Task: estimate the PBEsol+DMFT result for TiNbZn2 in P4/mmm.
Answer: electronic specific-heat coefficient γ 8.112 mJ/(mol K²)

Q: What does PBEsol+DMFT give for FeGaAl in I4mm?
A: The electronic specific-heat coefficient γ is 1.248 mJ/(mol K²).

Q: What does PBEsol+DMFT give for Zr6Ru5Pd in Immm?
A: The electronic specific-heat coefficient γ is 21.58 mJ/(mol K²).

Task: estimate the PBEsol+DMFT result for Nb3WO8 in Pm-3m (+0.8% uniaxial strain along [111]).
Answer: electronic specific-heat coefficient γ 112.43 mJ/(mol K²)